With DFT (r2SCAN), we obtain for SrFeN₂ [Cmce] (biaxial ε∥ = +0.75%, (100) plane) a longest Fe–neighbour distance in the first coordination sphere of 1.878 angstrom and an ε⊥ (normal to the (100) plane) of -0.535 %.